Li2CoOF3 (P41) by r2SCAN+U => unsigned quadrupole coupling constant (QCC) of O 2.09 MHz, frequency of the uppermost O NQR line 0.596 MHz
Mg1 Sc2 Si2 (P4/mbm, #127) by r2SCAN => unsigned quadrupole coupling constant (QCC) of Mg 0.236 MHz, frequency of the uppermost Mg NQR line 0.071 MHz, main component Vzz of the EFG tensor at Si -2.14 ×10²¹ V/m², (Vxx − Vyy)/Vzz at the Si site 0.97
Al6 Au12 Mn1 (R-3, #148) by r2SCAN => unsigned quadrupole coupling constant (QCC) of Al 4.09 MHz, frequency of the uppermost Al NQR line 1.15 MHz
Cu1 La2 S6 Sb1 (P21/c, #14) by r2SCAN => unsigned quadrupole coupling constant (QCC) of Cu 9.64 MHz, frequency of the uppermost Cu NQR line 5.12 MHz, main component Vzz of the EFG tensor at Sb 6.46 ×10²¹ V/m², (Vxx − Vyy)/Vzz at the Sb site 0.20, unsigned quadrupole coupling constant (QCC) of Sb 84.9 MHz, frequency of the uppermost Sb NQR line 25.3 MHz